Computed values

At the r²SCAN level, Er$_{10}$Ru$_{10}$C$_{19}$ (Cm) shows an energy above hull of 0.0 meV/atom, a states at Fermi level of 0.34 per eV per atom, an unenhanced Sommerfeld coefficient of 31.2 mJ/(mol K²) and a density of 9.93 g/cm³.
At the r²SCAN level, CoNi$_{5}$Ga$_{2}$ (Pbam) shows an energy above hull of 35 meV/atom, a cohesive energy of 4.44 eV/atom, a states at Fermi level of 0.56 per eV per atom, an unenhanced Sommerfeld coefficient of 10.64 mJ/(mol K²) and a density of 9.12 g/cm³.
According to r²SCAN, MnTi$_{2}$Se$_{2}$S$_{2}$ (C2/m) has an energy above hull of 8 meV/atom, a cohesive energy of 4.74 eV/atom, a states at Fermi level of 0.23 per eV per atom, an unenhanced Sommerfeld coefficient of 3.71 mJ/(mol K²) and a density of 4.56 g/cm³.
At the r²SCAN level, Ti$_{5}$W (P$\bar{6}$2m) shows an energy above hull of 148 meV/atom, a cohesive energy of 5.10 eV/atom, a states at Fermi level of 1.37 per eV per atom, an unenhanced Sommerfeld coefficient of 19.38 mJ/(mol K²), a density of 6.90 g/cm³ and a formation energy with spin-orbit coupling of 0.135 eV/atom.
According to r²SCAN, Sc$_{2}$IrPt$_{3}$Ge$_{4}$ (P$\bar{4}$m2) has an energy above hull of 109 meV/atom, a cohesive energy of 5.54 eV/atom, a states at Fermi level of 0.51 per eV per atom, an unenhanced Sommerfeld coefficient of 12.1 mJ/(mol K²), a density of 11.13 g/cm³ and a formation energy with spin-orbit coupling of -0.748 eV/atom.
At the r²SCAN level, HoCu4Au intermetallic (F-43m) (remark: 4f levels left out) shows an energy above hull of 0.0 meV/atom, a states at Fermi level of 0.53 per eV per atom, an unenhanced Sommerfeld coefficient of 7.50 mJ/(mol K²), a density of 11.75 g/cm³ and a formation energy with spin-orbit coupling of -0.376 eV/atom.
At the r²SCAN level, Y$_{5}$Au$_{2}$Sb (I4/mcm) shows an energy above hull of 7 meV/atom, a cohesive energy of 4.62 eV/atom, a states at Fermi level of 0.83 per eV per atom, an unenhanced Sommerfeld coefficient of 15.60 mJ/(mol K²), a density of 7.50 g/cm³ and a formation energy with spin-orbit coupling of -0.902 eV/atom.
At the r²SCAN level, Y$_{2}$NiGaGe$_{5}$ (Amm2) shows an energy above hull of 35 meV/atom, a cohesive energy of 4.45 eV/atom, a states at Fermi level of 0.36 per eV per atom, an unenhanced Sommerfeld coefficient of 7.74 mJ/(mol K²) and a density of 6.43 g/cm³.
At the r2SCAN+rVV10 level, Ba2ZnBi3 (Pmm2) shows an energy above hull of 109 meV/atom, a cohesive energy of 2.99 eV/atom, a states at Fermi level of 0.54 per eV per atom, an unenhanced Sommerfeld coefficient of 7.62 mJ/(mol K²), a density of 7.28 g/cm³ and a formation energy with spin-orbit coupling of -0.690 eV/atom.
At the r²SCAN level, La$_{2}$Co$_{2}$In (Pbam) shows an energy above hull of 103 meV/atom, a cohesive energy of 4.14 eV/atom, a states at Fermi level of 0.69 per eV per atom, an unenhanced Sommerfeld coefficient of 8.15 mJ/(mol K²) and a density of 7.18 g/cm³.
At the r²SCAN level, Nb$_{5}$Mo$_{4}$Zn (P4/mmm) shows an energy above hull of 35 meV/atom, a cohesive energy of 5.72 eV/atom, a states at Fermi level of 0.53 per eV per atom, an unenhanced Sommerfeld coefficient of 12.5 mJ/(mol K²) and a density of 9.16 g/cm³.
Experimentally, Cu2S (chalcocite, P21/c) has a density of 5.7 g/cm³ (given as specific gravity). Experimentally, Cu2S (phase not stated) has a cohesive energy of 3.55 eV per atom (heats of formation). At the r²SCAN level, Cu$_{2}$S (Imm2) shows an energy above hull of 66 meV/atom, a cohesive energy of 3.74 eV/atom, a states at Fermi level of 0.005 per eV per atom, an unenhanced Sommerfeld coefficient of 0.036 mJ/(mol K²) and a density of 5.81 g/cm³.
At the r2SCAN+rVV10 level, Ga$_{5}$As$_{3}$Te$_{3}$ (Pmm2) shows an energy above hull of 17 meV/atom, a cohesive energy of 3.29 eV/atom, a states at Fermi level of 0.008 per eV per atom, an unenhanced Sommerfeld coefficient of 0.20 mJ/(mol K²), a density of 5.53 g/cm³ and a formation energy with spin-orbit coupling of -0.394 eV/atom.
According to r²SCAN, Th5AsS4 (Immm) has an energy above hull of 9 meV/atom, a cohesive energy of 6.38 eV/atom, a states at Fermi level of 0.62 per eV per atom, an unenhanced Sommerfeld coefficient of 14.7 mJ/(mol K²), a density of 9.36 g/cm³ and a formation energy with spin-orbit coupling of -1.932 eV/atom.
At the r²SCAN level, VPdPt$_{6}$ (P4/mmm) shows an energy above hull of 0.0 meV/atom, a cohesive energy of 5.68 eV/atom, a states at Fermi level of 1.07 per eV per atom, an unenhanced Sommerfeld coefficient of 20.24 mJ/(mol K²), a density of 18.49 g/cm³ and a formation energy with spin-orbit coupling of -0.310 eV/atom.
At the r²SCAN level, ThPuP$_{2}$ (R$\bar{3}$m) shows an energy above hull of 0.0 meV/atom, a cohesive energy of 5.67 eV/atom, a states at Fermi level of 0.23 per eV per atom, an unenhanced Sommerfeld coefficient of 2.12 mJ/(mol K²), a density of 9.12 g/cm³ and a formation energy with spin-orbit coupling of -1.680 eV/atom.
At the r²SCAN level, Pd$_{2}$CuAu$_{3}$In$_{3}$ (P$\bar{6}$2m) shows an energy above hull of 77 meV/atom, a cohesive energy of 3.55 eV/atom, a states at Fermi level of 0.27 per eV per atom, an unenhanced Sommerfeld coefficient of 5.76 mJ/(mol K²), a density of 12.83 g/cm³ and a formation energy with spin-orbit coupling of -0.263 eV/atom.
According to r2SCAN+rVV10, La$_{4}$SiBiSe$_{2}$ (P2/m) has an energy above hull of 49 meV/atom, a cohesive energy of 5.37 eV/atom, a states at Fermi level of 0.30 per eV per atom, an unenhanced Sommerfeld coefficient of 5.68 mJ/(mol K²), a density of 6.38 g/cm³ and a formation energy with spin-orbit coupling of -1.661 eV/atom.
According to r²SCAN, LaMnGe$_{2}$ (P2$_{1}$/m) has an energy above hull of 66 meV/atom, a cohesive energy of 4.36 eV/atom, a states at Fermi level of 0.53 per eV per atom, an unenhanced Sommerfeld coefficient of 5.00 mJ/(mol K²) and a density of 6.57 g/cm³.
At the r²SCAN level, Mg$_{2}$Pd$_{6}$B (Fm$\bar{3}$m) shows an energy above hull of 0.0 meV/atom, a cohesive energy of 4.40 eV/atom, a states at Fermi level of 0.25 per eV per atom, an unenhanced Sommerfeld coefficient of 5.31 mJ/(mol K²) and a density of 8.87 g/cm³.
According to r²SCAN, Rh4Pd2Sn2B (I4/mmm) has an energy above hull of 37 meV/atom, a cohesive energy of 5.16 eV/atom, a states at Fermi level of 0.73 per eV per atom, an unenhanced Sommerfeld coefficient of 15.39 mJ/(mol K²), a density of 11.03 g/cm³ and a formation energy with spin-orbit coupling of -0.418 eV/atom.
At the r²SCAN level, Y$_{3}$HfCo$_{8}$ (R3m) shows an energy above hull of 76 meV/atom, a cohesive energy of 4.82 eV/atom, a states at Fermi level of 0.73 per eV per atom, an unenhanced Sommerfeld coefficient of 20.5 mJ/(mol K²), a density of 8.47 g/cm³ and a formation energy with spin-orbit coupling of -0.110 eV/atom.
According to r²SCAN, Ta$_{4}$NiRh (I422) has an energy above hull of 42 meV/atom, a cohesive energy of 7.28 eV/atom, a states at Fermi level of 0.77 per eV per atom, an unenhanced Sommerfeld coefficient of 10.86 mJ/(mol K²), a density of 15.11 g/cm³ and a formation energy with spin-orbit coupling of -0.306 eV/atom.
According to r²SCAN, Ti$_{2}$Pd$_{2}$Ag$_{2}$InAl (P$\bar{4}$m2) has an energy above hull of 65 meV/atom, a cohesive energy of 4.05 eV/atom, a states at Fermi level of 0.46 per eV per atom, an unenhanced Sommerfeld coefficient of 8.72 mJ/(mol K²) and a density of 8.44 g/cm³.
At the r²SCAN level, Y$_{6}$RhS$_{5}$ (C2/m) shows an energy above hull of 5 meV/atom, a cohesive energy of 5.77 eV/atom, a states at Fermi level of 0.54 per eV per atom, an unenhanced Sommerfeld coefficient of 15.4 mJ/(mol K²) and a density of 5.08 g/cm³.
According to r2SCAN+rVV10, Ac$_{3}$RhSe$_{2}$ (Immm) has an energy above hull of 13 meV/atom, a cohesive energy of 5.46 eV/atom, a states at Fermi level of 0.64 per eV per atom, an unenhanced Sommerfeld coefficient of 9.00 mJ/(mol K²), a density of 8.38 g/cm³ and a formation energy with spin-orbit coupling of -1.669 eV/atom.
According to r²SCAN, Ir$_{5}$In$_{7}$ (I4mm) has an energy above hull of 51 meV/atom, a cohesive energy of 4.56 eV/atom, a states at Fermi level of 0.64 per eV per atom, an unenhanced Sommerfeld coefficient of 18.1 mJ/(mol K²), a density of 12.22 g/cm³ and a formation energy with spin-orbit coupling of -0.189 eV/atom.
At the r2SCAN+rVV10 level, Cs2Lu2Sb2S (I4/mmm) shows an energy above hull of 9 meV/atom, a cohesive energy of 4.06 eV/atom, a states at Fermi level of 0.22 per eV per atom, an unenhanced Sommerfeld coefficient of 3.64 mJ/(mol K²), a density of 5.91 g/cm³ and a formation energy with spin-orbit coupling of -1.289 eV/atom.
At the r2SCAN+rVV10 level, HfTeS (C2/m) shows an energy above hull of 36 meV/atom, a cohesive energy of 5.45 eV/atom, a states at Fermi level of 0.09 per eV per atom, an unenhanced Sommerfeld coefficient of 0.66 mJ/(mol K²), a density of 6.69 g/cm³ and a formation energy with spin-orbit coupling of -1.354 eV/atom.
According to r²SCAN, YRh2Ga3 (Cmcm) has an energy above hull of 46 meV/atom, a cohesive energy of 4.73 eV/atom, a states at Fermi level of 0.36 per eV per atom, an unenhanced Sommerfeld coefficient of 5.10 mJ/(mol K²) and a density of 8.13 g/cm³.
According to r²SCAN, ScNi$_{2}$Si$_{2}$ (P4/nmm) has an energy above hull of 0.0 meV/atom, a cohesive energy of 5.34 eV/atom, a states at Fermi level of 0.51 per eV per atom, an unenhanced Sommerfeld coefficient of 6.00 mJ/(mol K²) and a density of 5.34 g/cm³.
According to r²SCAN, Fe3Ge (Pmmn) has an energy above hull of 71 meV/atom, a cohesive energy of 4.47 eV/atom, a states at Fermi level of 0.47 per eV per atom, an unenhanced Sommerfeld coefficient of 4.44 mJ/(mol K²) and a density of 8.08 g/cm³.